First-principles data

elpasolite Cs2NaSbCl6 by r2SCAN+rVV10 shifted to the HSE06 gap => E$_{onset}$ (direct absorption, α = 10/μm) 4.17 eV, direct-transition absorption coefficient α(589 nm) 0.00 per μm, ideal solar cell efficiency for a 0.5 μm thick absorber with direct absorption only 0.0 %
Rb2CaMgBr6 (Fm-3m) by r2SCAN+rVV10 shifted to the HSE06 gap => E$_{onset}$ (direct absorption, α = 10/μm) 6.29 eV, direct-transition absorption coefficient α(589 nm) 0.00 per μm, ideal solar cell efficiency for a 0.5 μm thick absorber with direct absorption only 0.0 %